Computed values

C2H4CdN8O2 (P-1) / r2SCAN+rVV10 / nearest-neighbour O–H distance: 0.98 Å / first-neighbor distance r(N–N): 1.31 Å / nearest-neighbour C–N distance: 1.33 Å / nearest-neighbour Cd–N distance: 2.26 Å
orthorhombic LaNiAl<sub>3</sub> (Pnma) / r2SCAN / number of electrons in occupied 5d states per La atom: 2.4 / centre of gravity of the occupied La 5d states with respect to the Fermi energy: -1.99 eV / number of electrons in occupied 4f states per La atom: 0.2 / centre of gravity of the occupied La 4f states with respect to the Fermi energy: -1.42 eV / number of electrons in occupied 3d states per Ni atom: 8.9 / centre of gravity of the occupied Ni 3d states with respect to the Fermi energy: -2.25 eV
tetragonal CaGe<sub>2</sub>P<sub>2</sub> (P4<sub>2</sub>mc) / r2SCAN shifted to the HSE06 gap / n<sub>∞</sub>: 3.32 / optical dielectric constant: 11.1 / RI at 589 nm: 4.12 / static electronic birefringence: 0.315 / Δn at 589 nm: 0.422 / photon energy hν at the 1 per micron onset of direct absorption: 1.93 eV
orthorhombic LuNiAl<sub>2</sub> (Cmcm) / r2SCAN / vibrational free energy at 50 K: 39 meV/atom / vibrational free energy at 100 K: 36 meV/atom / vibrational free energy at 200 K: 21 meV/atom / vibrational free energy at 298 K: -4 meV/atom / vibrational free energy at 600 K: -123 meV/atom / vibrational free energy at 1000 K: -339 meV/atom
rhombohedral SrNi<sub>2</sub>(AsO<sub>4</sub>)<sub>2</sub> (R-3), (01-15) facet, O termination above 2 O / r2SCAN+U / surface energy γ: 0.78 J/m²
BaAgSi, (11-20) thin film, ~11 Å thick, indexed on the ordered crystal's axes, outermost Ag replaced by Cu / HSE06 / computed E<sub>g</sub>: 0.00 eV
orthorhombic CuInSiO<sub>4</sub> (Imma) / PBEsol+D3(BJ) (remark: doubtful: it includes the strain energy of another functional's geometry) / formation energy from the elements: -1.77 eV/atom
Ir4NbSn7 (Immm), close pair / PBEsol (remark: doubtful) / pair binding energy (negative = bound): 0.183 eV
hexagonal Nb<sub>3</sub>C<sub>2</sub>P (P6<sub>3</sub>/mmc) / r2SCAN / C<sub>11</sub>: 419 GPa / C<sub>12</sub>: 130 GPa / C<sub>13</sub>: 201 GPa / C<sub>33</sub>: 432 GPa / C<sub>44</sub>: 204 GPa
trigonal CsNiRhF<sub>6</sub> (P312) / r2SCAN+U / energy above the convex hull: 42 meV/atom / density: 4.21 g/cm^3
orthorhombic CaLa<sub>3</sub>Ga<sub>2</sub> (Pmc2<sub>1</sub>) / r2SCAN / N(E<sub>F</sub>): 0.74 per eV per atom
monoclinic ordered ScSn<sub>0.5</sub>Ge<sub>0.5</sub>SbTe<sub>4</sub> (Pm) / sX-LDA (remark: doubtful: it includes the strain energy of another functional's geometry) / mixing enthalpy with respect to R3m ScSnSbTe<sub>4</sub> and R3m ScGeSbTe<sub>4</sub>: 3.274 meV/atom
MnP-type PdSi (Pnma), -1.2% uniaxial strain along [001] / PBEsol / density of states within about 0.2 eV of the Fermi energy: 0.273 states/eV per atom / energy relative to the unstrained structure: 0.726 meV/atom / uniaxial stress (+ tensile, − compressive): -1.360 GPa
orthorhombic ordered BaFe<sub>2</sub>As<sub>0.5</sub>P<sub>1.5</sub> (Amm2) / r2SCAN / antiferromagnetic-to-paramagnetic transition temperature: 1020 K / T<sub>ord</sub> (mean field): 1600 K / θ<sub>CW</sub>: -1310 K / energy span of the magnon dispersion: 335 meV / highest magnon speed: 120 km/s
Ag2ZnSnS4 (Pc) / r2SCAN / directionally averaged hole effective mass (harmonic mean): 0.422 m_e
P6/mmm TaB2(10-11) on P6222 CrSi2(10-10) / r2SCAN+rVV10 / shortest distance across the interface: 2.06 Å
monoclinic Cu<sub>2</sub>HgGeSe<sub>2</sub>S<sub>2</sub> (C2), Se vacancy defect (Vac<sub>Se</sub>), defect formation energy minimized over growth conditions / r2SCAN with HSE06 band edges / E<sub>f</sub>(q = 0, E<sub>F</sub> = E<sub>VBM</sub>): 1.32 eV / E<sub>f</sub>(q = -2, E<sub>F</sub> = E<sub>VBM</sub>): 2.78 eV
monoclinic ordered Sr<sub>0.5</sub>Ca<sub>0.5</sub>SnBr<sub>4</sub> (P2/m) / r2SCAN+rVV10 / nearest-neighbour Ca–Br distance: 2.88 Å / nearest-neighbour Sn–Br distance: 2.97 Å / nearest-neighbour Sr–Br distance: 3.03 Å
monoclinic Cs<sub>2</sub>Pa<sub>2</sub>NpSe<sub>6</sub> (C2/m) / r2SCAN+rVV10 / unsigned on-site spin magnetic moment (Pa, w/ SOC): 1.09 Bohr magnetons / unsigned on-site spin magnetic moment (Np, w/ SOC): 3.54 Bohr magnetons
catamarcaite (Cu<sub>6</sub>GeWS<sub>8</sub>) / r2SCAN / average ħω_LO: 36 meV
tetragonal MnAu<sub>6</sub>Al (I4/mmm) / r2SCAN / real relative permittivity (n² − k²) at 633 nm: -10 / ε″(633 nm): 12
cubic perovskite CsCaF<sub>3</sub> (Pm-3m) / r2SCAN / average on-site harmonic force constant for cesium: 40 N/m / average on-site harmonic force constant for calcium: 162 N/m / average on-site harmonic force constant for fluorine: 66 N/m
trigonal ordered Mg<sub>2</sub>Sn<sub>0.5</sub>Si<sub>0.5</sub>O<sub>4</sub> (P3m1), neutral Mg vacancy defect (Vac<sub>Mg</sub>) (site 2 of 2), 42-atom supercell / PBEsol / M<sub>tot</sub> per cell: 2 Bohr magnetons / largest on-site spin moment: 0.378 Bohr magnetons
orthorhombic Mg<sub>6</sub>In<sub>5</sub> (Cmmm) / r2SCAN (remark: metallic, and in good metals electrons carry most of the heat) / ratio of bulk to shear moduli (K/G): 2.80 / compressional wave velocity: 3.70 km/s / sound velocity v<sub>T</sub> (shear mode): 1.82 km/s / average sound velocity: 2.04 km/s / Θ<sub>D</sub>: 211 K / theoretical minimum κ<sub>L</sub>: 0.49 W/mK
tetragonal Y<sub>2</sub>HfPt<sub>4</sub>Ga<sub>3</sub> (P-4m2) / r2SCAN / reflectivity at 450 nm: 43 % / reflectivity at 550 nm: 49 % / reflectivity at 633 nm: 49 % / reflectivity at 650 nm: 50 %
rucklidgeite (PbBi<sub>2</sub>Te<sub>4</sub>) / r2SCAN+rVV10 / nearest-neighbour Bi–Te distance: 3.07 Å / nearest-neighbour Pb–Te distance: 3.22 Å
tetragonal CdGeAs<sub>2</sub> (101)/tetragonal MgSiAs<sub>2</sub> (101), fit 2 / r2SCAN+rVV10 with HSE06 band edges (remark: not checked against measurements) / valence band offset E<sub>v</sub>(CdGeAs<sub>2</sub>) − E<sub>v</sub>(MgSiAs<sub>2</sub>): 0.64 eV / conduction band offset E<sub>c</sub>(CdGeAs<sub>2</sub>) − E<sub>c</sub>(MgSiAs<sub>2</sub>): -0.67 eV
rhombohedral Sn<sub>3</sub>S<sub>4</sub> (R-3m) / r2SCAN+rVV10 / unscreened Drude plasma energy: 2.32 eV / smallest principal Drude plasma energy ħω_p: 1.52 eV / energy of the lowest-lying plasmon: 1.46 eV / above-plasmon transparency window width: 0.00 eV / solar absorptance at zero transmittance: 57 % / daylight transmittance of a 10 nm film: 56 %
monoclinic Pd<sub>6</sub>AuSn (C2/m) / r2SCAN / product of resistivity and electron mean free path along the least favourable axis: 12.0 ×10⁻¹⁶ Ω m²
monoclinic Ba<sub>3</sub>Ga<sub>10</sub>GeO<sub>20</sub> (C2/m) / r2SCAN / band-gap shift per unit pressure: 47.7 meV/GPa / computed slope of E<sub>g</sub> versus the natural logarithm of volume: -5.79 eV / computed V(∂E<sub>g</sub>^dir/∂V): -5.83 eV / bulk modulus B: 121 GPa
RbNa(O2)2 (P-1) / r2SCAN / magnitude of the Na quadrupole coupling constant: 1.49 MHz / highest ν<sub>NQR</sub>(Na): 0.822 MHz
orthorhombic Cs<sub>2</sub>Pa<sub>2</sub>Se<sub>5</sub> (Cmce) / r2SCAN+rVV10 / energy above the convex hull: 0.0 meV/atom / atomization energy per atom: 4.87 eV/atom / density: 6.70 g/cm^3 / energy of formation including the spin-orbit interaction: -1.671 eV/atom